With DFT-r2SCAN, we obtain for HfCrCuS4 (Cm) a phonon free energy at 50 K of 40 meV per atom, a phonon free energy at 100 K of 36 meV per atom, a phonon free energy at 200 K of 21 meV per atom, a phonon free energy at 298 K of -4 meV per atom, a phonon free energy at 600 K of -124 meV per atom and a phonon free energy at 1000 K of -340 meV per atom.